r2SCAN meta-GGA gives stishovite (SiO2) (P42/mnm) a bulk elastic modulus of 310 GPa. Measurements on it find a bulk modulus of 288 GPa (stishovite, isothermal, static compression).
HSE06 with spin–orbit coupling predicts that RhSbAs (P2_1/c, monoclinic) has an intrinsic conductivity normalised by the relaxation time τ at 300 K of 3.5e-05 ×10¹⁸ per Ω m s, an intrinsic conductivity normalised by the relaxation time τ at 600 K of 0.038 ×10¹⁸ per Ω m s and an intrinsic conductivity normalised by the relaxation time τ at 900 K of 0.53 ×10¹⁸ per Ω m s.
r2SCAN meta-GGA predicts that BaNi2In5 (Immm, orthorhombic) has an EFG tensor eigenvalue Vzz for Ba of 6.18 ×10²¹ V/m², an EFG asymmetry (Ba) of 0.03, an abs(CQ) for Ba of 35.3 MHz, a highest-frequency Ba NQR line of 17.6 MHz, an EFG tensor eigenvalue Vzz for Ni of -0.51 ×10²¹ V/m² and an EFG asymmetry (Ni) of 0.70.
r2SCAN meta-GGA predicts that the (012) surface of Sr2La2MgRuO8 (P-1, triclinic) (outermost layer 2.5 O (out of 4 O), subsurface Sr2La2MgRuO4 and, on the other side, outermost layer 1.5 O (out of 4 O), subsurface Sr2La2MgRuO4) has an average surface energy of the two slab faces of 1.18 J m-2 and a directionally averaged mean tensile surface stress f of 0.6 N/m.
r2SCAN meta-GGA predicts that Ti2AlC MAX phase (P6_3/mmc, hexagonal) has an electrical resistivity at 300 K of 11.0 μΩ cm. In the lab, Ti2AlC (P63/mmc) shows a resistivity of 40 μΩ cm (ceramic).
r2SCAN meta-GGA gives MnPtAuZn (P4mm, tetragonal) a number of 3d electrons per zinc atom in filled states of 10 and a centroid of the occupied Zn 3d PDOS (EF = 0) of -7.79 eV.
r2SCAN+U gives AlWO4 (P2_1/c, monoclinic) an effective electron mass in the c direction of 0.42 m_e and an electron effective mass along [010] of 1.2 m_e.
r2SCAN meta-GGA predicts that Zr3Ni2Zn3 (P-62m, hexagonal) has a 4d-projected local density of states at the Fermi level per eV per zirconium atom of 1.21, a 3d-projected local density of states at the Fermi level per eV per nickel atom of 0.43 and a 3d-projected local density of states at the Fermi level per eV per zinc atom of 0.017.